Simulation summary

Formula & Symmetry & Method & Result \\
\hline
tetragonal Sc₂PdGa₉ & P4/mmm & DFT-r2SCAN & electrons per atom (filled shells, Sc 3d) 2.1; band centre from the Fermi level (filled shells, Sc 3d) -2.32 eV; electrons per atom (filled shells, Pd 4d) 9.3; band centre from the Fermi level (filled shells, Pd 4d) -3.71 eV; electrons per atom (filled shells, Ga 4s) 1.1; band centre from the Fermi level (filled shells, Ga 4s) -6.46 eV \\
monoclinic C₈H₆MoO₃ & P2₁/c & r2SCAN+rVV10 & electrons per atom (filled shells, O 2p) 4.4; band centre from the valence band top (filled shells, O 2p) -5.90 eV \\
tetragonal Hf₂CrIn & P4/mmm & DFT-r2SCAN & electrons per atom (filled shells, Hf 5d) 3.0; band centre from the Fermi level (filled shells, Hf 5d) -1.98 eV; electrons per atom (filled shells, Cr 3d) 5.2; band centre from the Fermi level (filled shells, Cr 3d) -1.30 eV; electrons per atom (filled shells, In 5s) 1.0; band centre from the Fermi level (filled shells, In 5s) -6.40 eV \\
tetragonal Ti₃Au₄In & P4/mmm & DFT-r2SCAN & electrons per atom (filled shells, In 5p) 2.7; band centre from the Fermi level (filled shells, In 5p) -3.62 eV \\
trigonal W₂MoTe₂Se₄ & P3m1 & r2SCAN+rVV10 & electrons per atom (filled shells, Te 5p) 4.1; band centre from the valence band top (filled shells, Te 5p) -3.32 eV; electrons per atom (filled shells, Se 4p) 4.2; band centre from the valence band top (filled shells, Se 4p) -3.92 eV \\
tetragonal Na₅Eu₄Si₄O₁₆F & I-4 & DFT-r2SCAN & electrons per atom (filled shells, O 2p) 5.1; band centre from the valence band top (filled shells, O 2p) -2.28 eV; electrons per atom (filled shells, F 2p) 5.6; band centre from the valence band top (filled shells, F 2p) -3.42 eV \\
triclinic CuZn₂WO₆ & P1 & r2SCAN+U & electrons per atom (filled shells, O 2p) 5.1; band centre from the valence band top (filled shells, O 2p) -3.04 eV \\
monoclinic Sc₄CSeS₂ & P2/m & DFT-r2SCAN & electrons per atom (filled shells, Sc 3d) 1.8; band centre from the Fermi level (filled shells, Sc 3d) -3.44 eV; electrons per atom (filled shells, C 2p) 3.5; band centre from the Fermi level (filled shells, C 2p) -2.61 eV; electrons per atom (filled shells, Se 4p) 4.7; band centre from the Fermi level (filled shells, Se 4p) -5.01 eV \\
trigonal Ba₂YV₂F₁₁ & P3₂ & r2SCAN+U & electrons per atom (filled shells, F 2p) 5.6; band centre from the valence band top (filled shells, F 2p) -6.04 eV \\
orthorhombic YPdIn & Pnma & DFT-r2SCAN & electrons per atom (filled shells, In 5p) 2.3; band centre from the Fermi level (filled shells, In 5p) -2.58 eV \\
triclinic Ba₂PbO₃ & P-1 & DFT-r2SCAN & electrons per atom (filled shells, Ba 5p) 5.9; band centre from the valence band top (filled shells, Ba 5p) -11.11 eV; electrons per atom (filled shells, Pb 6s) 1.6; band centre from the valence band top (filled shells, Pb 6s) -6.02 eV; electrons per atom (filled shells, Pb 6p) 1.4; band centre from the valence band top (filled shells, Pb 6p) -1.90 eV \\
trigonal CoPtIrO₆ & P-31c & r2SCAN+U & electrons per atom (filled shells, Co 3d) 7.1; band centre from the Fermi level (filled shells, Co 3d) -3.14 eV; electrons per atom (filled shells, Pt 5d) 7.5; band centre from the Fermi level (filled shells, Pt 5d) -4.24 eV; electrons per atom (filled shells, Ir 5d) 6.2; band centre from the Fermi level (filled shells, Ir 5d) -4.79 eV \\
AlNS2Cl4 & Pnma & r2SCAN+rVV10 & electrons per atom (filled shells, Al 3p) 0.8; band centre from the valence band top (filled shells, Al 3p) -2.44 eV; electrons per atom (filled shells, N 2p) 3.0; band centre from the valence band top (filled shells, N 2p) -5.65 eV; electrons per atom (filled shells, S 3p) 3.4; band centre from the valence band top (filled shells, S 3p) -2.93 eV \\
triclinic NaFe₄Mo₅O₂₀ & P-1 & r2SCAN+U & electrons per atom (filled shells, Fe 3d) 6.0; band centre from the valence band top (filled shells, Fe 3d) -4.49 eV; electrons per atom (filled shells, Mo 4d) 3.4; band centre from the valence band top (filled shells, Mo 4d) -5.84 eV; electrons per atom (filled shells, O 2p) 4.8; band centre from the valence band top (filled shells, O 2p) -4.34 eV \\
tetragonal Mg₆MnCrO₈ & P4/mmm & r2SCAN+U & electrons per atom (filled shells, Mn 3d) 5.2; band centre from the Fermi level (filled shells, Mn 3d) -5.91 eV; electrons per atom (filled shells, Cr 3d) 4.5; band centre from the Fermi level (filled shells, Cr 3d) -3.66 eV; electrons per atom (filled shells, O 2p) 5.4; band centre from the Fermi level (filled shells, O 2p) -7.24 eV \\
MgCoSb & P4/nmm & DFT-r2SCAN & electrons per atom (filled shells, Co 3d) 8.1; band centre from the Fermi level (filled shells, Co 3d) -1.62 eV; electrons per atom (filled shells, Sb 5s) 1.7; band centre from the Fermi level (filled shells, Sb 5s) -10.09 eV; electrons per atom (filled shells, Sb 5p) 4.2; band centre from the Fermi level (filled shells, Sb 5p) -3.66 eV \\
rhombohedral Cs₄La₃YO₈ & R-3m & DFT-r2SCAN & electrons per atom (filled shells, Y 4d) 1.2; band centre from the valence band top (filled shells, Y 4d) -1.35 eV; electrons per atom (filled shells, O 2p) 5.0; band centre from the valence band top (filled shells, O 2p) -0.97 eV \\
orthorhombic CrCoAs & Pnma & DFT-r2SCAN & electrons per atom (filled shells, Cr 3d) 5.1; band centre from the Fermi level (filled shells, Cr 3d) -2.30 eV; electrons per atom (filled shells, Co 3d) 7.9; band centre from the Fermi level (filled shells, Co 3d) -2.28 eV; electrons per atom (filled shells, As 4s) 1.5; band centre from the Fermi level (filled shells, As 4s) -12.80 eV \\
rhombohedral Cs₂CdMnBr₆ & R-3m & r2SCAN+U+rVV10 & electrons per atom (filled shells, Br 4p) 5.7; band centre from the valence band top (filled shells, Br 4p) -1.69 eV \\
AuIn7 & Fm-3m & DFT-r2SCAN & electrons per atom (filled shells, Au 5d) 9.7; band centre from the Fermi level (filled shells, Au 5d) -4.15 eV; electrons per atom (filled shells, In 5s) 1.3; band centre from the Fermi level (filled shells, In 5s) -4.55 eV; electrons per atom (filled shells, In 5p) 1.8; band centre from the Fermi level (filled shells, In 5p) -3.80 eV \\
Sc4Zr2Sn3N3 & C2/c & DFT-r2SCAN & electrons per atom (filled shells, Sn 5p) 2.9; band centre from the Fermi level (filled shells, Sn 5p) -3.08 eV; electrons per atom (filled shells, N 2p) 4.1; band centre from the Fermi level (filled shells, N 2p) -4.74 eV \\
cubic PtHg₄ & Im-3m & DFT-r2SCAN & electrons per atom (filled shells, Pt 5d) 9.3; band centre from the Fermi level (filled shells, Pt 5d) -3.25 eV; electrons per atom (filled shells, Hg 5d) 10; band centre from the Fermi level (filled shells, Hg 5d) -7.41 eV \\
orthorhombic Ba₂RhP & Amm2 & r2SCAN+rVV10 & electrons per atom (filled shells, Ba 5p) 6.0; band centre from the Fermi level (filled shells, Ba 5p) -14.08 eV; electrons per atom (filled shells, Rh 4d) 8.8; band centre from the Fermi level (filled shells, Rh 4d) -2.10 eV; electrons per atom (filled shells, P 3p) 4.5; band centre from the Fermi level (filled shells, P 3p) -2.90 eV \\
rhombohedral Sc₄Pt₂CuZn & R-3m & DFT-r2SCAN & electrons per atom (filled shells, Sc 3d) 1.9; band centre from the Fermi level (filled shells, Sc 3d) -2.37 eV; electrons per atom (filled shells, Pt 5d) 9.0; band centre from the Fermi level (filled shells, Pt 5d) -3.88 eV; electrons per atom (filled shells, Cu 3d) 9.7; band centre from the Fermi level (filled shells, Cu 3d) -3.21 eV \\